Calculated properties

Compound	Symmetry	Theory	Remark	Result
CaZnAg4	F-43m	MACE-MPA-0 (machine-learned potential)	-	unit cell volume 494.6 Å³; number of atoms in the cell 24
Sr<sub>2</sub>Ni<sub>3</sub>CuSb<sub>4</sub>	P-4m2	r2SCAN	-	unit cell volume (10 atoms) 210.0 Å³
Pd<sub>4</sub>Ni<sub>4</sub>SnGe<sub>3</sub>	Fmm2	r2SCAN	-	volume of the unit cell 678.0 Å³; number of atoms in the cell 48
Mg<sub>2</sub>SnSe<sub>4</sub>	Cmmm	r2SCAN+rVV10	-	volume of the conventional unit cell 326.1 Å³; number of formula units Z 2; volume per atom 23.29 Å³
Pt<sub>2</sub>NiCoAl<sub>6</sub>	P3m1	PBEsol	-	conventional cell volume 147.0 Å³; number of formula units Z 1; volume per atom 14.70 Å³
SrBF<sub>4</sub>I	F-43m	PBE	-	unit cell volume (28 atoms) 514.4 Å³
WN	Pnma	r2SCAN	-	unit cell volume 81.28 Å³; number of atoms in the cell 8
Co<sub>3</sub>AlB	Pm-3m	LDA	doubtful	conventional cell volume (Z = 1) 50.42 Å³; volume per atom 10.08 Å³
Sn<sub>3</sub>Si<sub>5</sub>	Cm	GFN1-xTB (tight binding)	-	unit cell volume 407.3 Å³; number of formula units Z 2
CaZnOS	R3m	r2SCANh	-	cell volume V (hexagonal axes, 12 atoms) 208.4 Å³
Y2AlSi	Amm2	PBEsol	-	unit cell volume 182.2 Å³; number of formula units Z 2
Ti<sub>4</sub>TaRu<sub>5</sub>	P4/mmm	PBEsol	-	unit cell volume (Z = 1) 143.9 Å³